{"formula": "monoclinic Co5PdNi", "sg": "Cm, no. 8", "xc": "MACE-MPA-0 (machine-learned potential)", "unit cell volume (Z = 2) [Å³]": 163.7, "volume per atom [Å³]": 11.69}
{"formula": "rock-salt EuS", "sg": "Fm-3m", "xc": "PBEsol, at 300 K with vibrations, on the crystal relaxed again in that", "unit cell volume (Z = 4) [Å³]": 190.6}
{"formula": "hexagonal Ti6CuGa", "sg": "P-6m2, no. 187", "xc": "r²SCAN", "unit cell volume [Å³]": 128.0, "number of atoms in the cell": 8}
{"formula": "ZrIr2In", "sg": "Pmmm", "xc": "r²SCAN", "unit cell volume [Å³]": 68.99, "number of formula units Z": 1}